Calculated properties

We ran PBEsol on AgCdSbS4 (space group No. 82) and found that its cell volume (Z = 2) is 358.1 Å³ and its volume per atom is 25.58 Å³.

We ran EAM (force field) on the Ag-Cu compound Ag4Cu (space group No. 15) and found that its cell volume (Z = 4) is 325.0 Å³.

We ran r2SCAN on La3SbSe2 (space group No. 71) and found that its cell volume is 369.8 Å³ and its number of formula units Z is 2.

We ran PET-OMAD-S (machine-learned potential) on alpha-BiF3 and found that its cell volume (16 atoms) is 184.6 Å³.